At the r²SCAN level, Y4Pd3Ge (yttrium palladium germanide) (Pmm2, No. 25) shows a ħω_p (intraband, unscreened) of 3.32 eV, a minimum unscreened plasma energy over polarizations of 1.88 eV, a lowest plasmon energy of 12.62 eV, a quasi-static Q_LSPR (−ε1/ε2) at 633 nm of 0.22, a solar-weighted absorptance of an optically thick sample of 45 % and a visible transmittance T_vis at a film thickness of 10 nm of 33 %.
At the r²SCAN level, Y2IrSi3 (yttrium iridium silicide) (Fmmm, No. 69) shows a ħω_p (intraband, unscreened) of 2.57 eV, a minimum unscreened plasma energy over polarizations of 2.23 eV, a lowest plasmon energy of 16.98 eV, a solar-weighted absorptance of an optically thick sample of 53 %, a visible transmittance T_vis at a film thickness of 10 nm of 27 % and a width of the energy range where the principal components of Re ε differ in sign of 0.00 eV.
At the r²SCAN level, Ca4AgAuN (calcium silver gold nitride) (Cmcm, No. 63) shows a ħω_p (intraband, unscreened) of 2.84 eV, a minimum unscreened plasma energy over polarizations of 2.54 eV, a lowest plasmon energy of 7.04 eV, a solar-weighted absorptance of an optically thick sample of 50 %, a visible transmittance T_vis at a film thickness of 10 nm of 51 % and a width of the energy range where the principal components of Re ε differ in sign of 0.00 eV.
At the r²SCAN level, Rh5IrPd2 (I4/mmm) shows a ħω_p (intraband, unscreened) of 6.67 eV, a minimum unscreened plasma energy over polarizations of 6.01 eV, a lowest plasmon energy of 8.77 eV, a quasi-static Q_LSPR (−ε1/ε2) at 633 nm of 1.2, a solar-weighted absorptance of an optically thick sample of 17 % and a visible transmittance T_vis at a film thickness of 10 nm of 12 %.
At the r²SCAN level, PdPt5As (palladium platinum arsenide) (P4/mmm, No. 123) shows a ħω_p (intraband, unscreened) of 5.78 eV, a minimum unscreened plasma energy over polarizations of 5.65 eV, a quasi-static Q_LSPR (−ε1/ε2) at 633 nm of 0.35, a solar-weighted absorptance of an optically thick sample of 32 %, a visible transmittance T_vis at a film thickness of 10 nm of 21 % and a width of the energy range where the principal components of Re ε differ in sign of 0.00 eV.
At the r²SCAN level, MgRh2Al (P4/mmm) shows a ħω_p (intraband, unscreened) of 6.15 eV, a minimum unscreened plasma energy over polarizations of 5.91 eV, a lowest plasmon energy of 18.63 eV, a quasi-static Q_LSPR (−ε1/ε2) at 633 nm of 0.24, a solar-weighted absorptance of an optically thick sample of 39 % and a visible transmittance T_vis at a film thickness of 10 nm of 31 %.
According to r²SCAN, Ca2Zn3Al6 intermetallic (P-62m, No. 189) has a ħω_p (intraband, unscreened) of 3.78 eV, a minimum unscreened plasma energy over polarizations of 3.31 eV, a lowest plasmon energy of 13.35 eV, a solar-weighted absorptance of an optically thick sample of 41 %, a visible transmittance T_vis at a film thickness of 10 nm of 10 % and a width of the energy range where the principal components of Re ε differ in sign of 0.00 eV.
According to r²SCAN, cubic Laves phase LaNi2 has a ħω_p (intraband, unscreened) of 3.65 eV, a lowest plasmon energy of 12.69 eV, a solar-weighted absorptance of an optically thick sample of 39 %, a visible transmittance T_vis at a film thickness of 10 nm of 17 % and an average interband ε₂ between 800 and 2500 nm of 50.
At the r²SCAN level, Hf2Zr7 intermetallic (P-62m, No. 189) shows a ħω_p (intraband, unscreened) of 2.90 eV, a minimum unscreened plasma energy over polarizations of 2.79 eV, a lowest plasmon energy of 16.38 eV, a quasi-static Q_LSPR (−ε1/ε2) at 633 nm of 0.02, a solar-weighted absorptance of an optically thick sample of 38 % and a visible transmittance T_vis at a film thickness of 10 nm of 17 %.
According to r²SCAN, CaIr4Zn8 (I4/mmm) has a ħω_p (intraband, unscreened) of 5.78 eV, a minimum unscreened plasma energy over polarizations of 4.69 eV, a lowest plasmon energy of 14.05 eV, a quasi-static Q_LSPR (−ε1/ε2) at 633 nm of 0.51, a solar-weighted absorptance of an optically thick sample of 38 % and a visible transmittance T_vis at a film thickness of 10 nm of 48 %.
According to r²SCAN, La2AgAl4Si3 (lanthanum silver aluminum silicide) (P-4m2, No. 115) has a ħω_p (intraband, unscreened) of 3.95 eV, a minimum unscreened plasma energy over polarizations of 3.71 eV, a lowest plasmon energy of 14.12 eV, a quasi-static Q_LSPR (−ε1/ε2) at 633 nm of 0.30, a solar-weighted absorptance of an optically thick sample of 35 % and a visible transmittance T_vis at a film thickness of 10 nm of 22 %.
At the r²SCAN level, CuZnGa intermetallic (F-43m, No. 216) shows a ħω_p (intraband, unscreened) of 9.52 eV, a lowest plasmon energy of 13.29 eV, a quasi-static Q_LSPR (−ε1/ε2) at 633 nm of 2.1, a solar-weighted absorptance of an optically thick sample of 17 %, a visible transmittance T_vis at a film thickness of 10 nm of 31 % and an average interband ε₂ between 800 and 2500 nm of 25.